DFT results

r²SCAN run on klockmannite CuSe in P63/mmc finished: cell volume = 240.4 Å³, number of atoms in the cell = 12, volume per atom = 20.03 Å³